1. trigonal Bi2UO6 (bismuth uranate) (No. 164): the Bethe-Salpeter equation (on r²SCAN's bands) S1 exciton binding energy (BSE) 0.314 eV, E(first bright exciton) − E(S1) 109 meV, E(S1) − E(T1) 2.1 meV
2. SiC (P3m1), -1.5% biaxial strain in the (0001) plane: PBE0@PBE theoretical band gap Eg 1.83 eV [measured: unstrained SiC (phase not stated): band gap = 3.2 eV]
3. tetragonal LaPd2As2 (No. 129): r²SCAN net magnetic moment μ 0.00 μB per atom
4. orthorhombic LuCoGa (No. 62): r²SCAN mass per unit volume 10.26 g/cm³, energy relative to competing phases 57 meV per atom, crystal binding energy relative to isolated atoms 4.37 eV atom⁻¹, Fermi-level density of states 0.69 per eV per atom
5. CsAu3Te2 (P-3m1): PBEsol C13 11.04 GPa, C33 11.26 GPa, C44 12.51 GPa, Poisson's ratio (Voigt–Reuss–Hill average) 0.307, vL (polycrystal) 1.531 km/s, polycrystalline shear wave velocity 0.808 km/s
6. RuIrAgTi (P3m1): PBEsol wavenumber of the lowest-lying optical phonon at the Brillouin zone centre (negative if imaginary) -60.61 1/cm
7. rhombohedral YScIn2N4 (No. 160): HSE06 theoretical lowest direct band-gap energy E_dir 2.487 eV
8. monoclinic Ba2(O2)F2 (No. 12): BEEF-vdW formation energy -2.99 eV atom⁻¹
9. orthorhombic HfOsSi (No. 62): r²SCAN mass per unit volume 13.87 g/cm³, energy relative to competing phases 9 meV per atom, crystal binding energy relative to isolated atoms 7.28 eV atom⁻¹, Fermi-level density of states 0.07 per eV per atom
10. KLaSiS4 (P21): HSE06 theoretical Eg (direct) 3.82 eV
11. hexagonal ThMn3Al2 (No. 191): r²SCAN net magnetic moment μ 0.00 μB per atom
12. KMoO2(AsO4) (Fddd): r²SCAN with independent particles and HSE06's gap, where absorption reaches 1 per μm (remark: 0.41 eV above the gap) optical absorption edge taken at α = 1 μm⁻¹ 4.59 eV
13. Nd3TmO6 (P3m1): r²SCAN mass per unit volume 7.83 g/cm³, energy relative to competing phases 46 meV per atom
14. ScFeH4 (Cmcm): r²SCAN net magnetic moment μ 0.17 μB per atom
15. monoclinic ordered Sn0.5Ge0.5S (No. 8): r²SCAN (remark: doubtful: it relaxed to a cell whose proportions differ from the given one's by over 8%) wavenumber of the lowest-lying optical phonon at the Brillouin zone centre (negative if imaginary) 81.16 1/cm
16. orthorhombic CsI3 (cesium triiodide) (No. 62): r²SCAN+rVV10 mass per unit volume 4.59 g/cm³, crystal binding energy relative to isolated atoms 2.24 eV atom⁻¹ [measured: density = 4.47 g/cm³ (orthorhombic, 298 K)]
17. orthorhombic Co2O3 (cobalt(III) oxide) (No. 60): r²SCAN+U shear elastic modulus 181.9 GPa, Young's modulus 448 GPa
18. rhombohedral CdHfO3 (cadmium hafnate) (No. 161): HSE06 theoretical Eg (direct) 4.05 eV
19. trigonal VRe2 (No. 164), spin-unpolarized: r²SCAN bulk modulus B 331 GPa
20. antifluorite Na2S (Fm-3m), -2% biaxial strain in the (001) plane: HSE06@PBE theoretical band gap Eg 3.58 eV
21. trigonal Ga2AlP3 (No. 156), keeping the Ga2AlAs3 lattice: HSE06@PBE theoretical lowest direct band-gap energy E_dir 1.926 eV
22. trigonal Mg2Hf7Os3Rh6 (No. 164): PBE mass per unit volume 13.54 g/cm³, energy relative to competing phases 13 meV per atom, crystal binding energy relative to isolated atoms 6.74 eV atom⁻¹, Fermi-level density of states 0.60 per eV per atom
23. orthorhombic AsCl3 (arsenic trichloride) (No. 19): HSE06 theoretical Eg (direct) 5.27 eV
24. Sc2CoGe2 (C2/m): r²SCAN mass per unit volume 5.75 g/cm³, crystal binding energy relative to isolated atoms 4.87 eV atom⁻¹, Fermi-level density of states 0.566 per eV per atom
25. orthorhombic VNCl (No. 59): r²SCAN+rVV10 (remark: the magnetic order is undecided) maximum atomic magnetic moment μ_max 0.87 μB, magnetisation μ0M 0.24 T, abs((N_↑ − N_↓)/(N_↑ + N_↓)) at EF 75 %, lowest energy among non-FM spin configurations, referenced to FM 0.5 meV per magnetic atom
26. rhombohedral Zn4FeScO7 (No. 160): r²SCAN+U net magnetic moment μ 0.00 μB per atom
27. tetragonal NbPd2Zn (No. 123): r²SCAN net magnetic moment μ 0.00 μB per atom
28. BeCdSSe (P3m1): PBEsol (remark: doubtful) mean clamped-ion dielectric constant 6.771, static refractive index n(0) averaged over directions 2.602
29. hexagonal TiMoB4 (No. 191): r²SCAN current spin polarisation (positive for majority spin) 0.0 %, smallest unscreened plasma frequency for any polarisation direction 5.63 eV, free-carrier plasma frequency along the direction where it is highest 6.75 eV, ρλ figure of merit 7.7 10⁻¹⁶ Ω m², best-axis ρλ product 7.0 10⁻¹⁶ Ω m², ρλ along the worst axis 9.5 10⁻¹⁶ Ω m²
30. monoclinic Th2HfTe7 (No. 11): r²SCAN+rVV10 mass per unit volume 7.13 g/cm³, crystal binding energy relative to isolated atoms 4.82 eV atom⁻¹
31. BaLa2O4 (Pnma), temperature: 300: Boltzmann equation in PET-MAD, on a structure that the potential relaxed and DFT didn't MLIP-BTE ⟨κ_lat⟩ at 300 K 2.24 W m⁻¹ K⁻¹, lattice thermal conductivity (LTC) along the highest-LTC direction, MLFF-based BTE, 300 K 3.44 W m⁻¹ K⁻¹, LTC in the most thermally resistive direction at 300 K from the phonon Boltzmann equation with MLIP force constants 1.55 W m⁻¹ K⁻¹, ratio of maximum to minimum directional lattice thermal conductivity at 300 K from the Boltzmann transport equation with a machine learning interatomic potential 2.22, directionally averaged lattice thermal conductivity κL of the isotopically pure crystal at 300 K from the phonon BTE with an ML potential 2.24 W m⁻¹ K⁻¹, phonon ⟨Γ/ω⟩ at 300 K (MLIP, BTE) 4.3 %
32. tetragonal ordered Zn0.5Hg0.5Te (No. 115): PET-OMAD-S (machine-learned potential) polycrystalline shear wave velocity 1.542 km/s, Debye temperature (elastic) 163.8 K